Simulation summary

r²SCAN gives Ga$_6$Ge$_4$O$_{15}$ in P3, No. 143 a density of 5.20 g/cm³, an energy above competing phases of 63 meV/atom and a cohesive energy of 4.85 eV/atom.

r²SCAN gives Ce$_3$NiGe$_2$ in Pnma, No. 62 a volume of 25 Å³ per atom.